ZrRu4Ga3 (P4/mmm)
functional: MACE-MPA-0 (machine-learned potential)
bulk modulus B: 199 GPa